DFT results

Ti2Mo3 (space group R-3m) by r²SCAN => mean energy for a set of vacant lattice sites 2.39 eV
Cu₄Ge (space group I4/m, #87) by r²SCAN => mean energy for a set of vacant lattice sites 0.66 eV
MnNbSi (space group Pnma, #62) by r²SCAN => mean energy for a set of vacant lattice sites 2.57 eV
MnNi4Ga3 (space group P4/mmm) by r²SCAN => mean energy for a set of vacant lattice sites 0.34 eV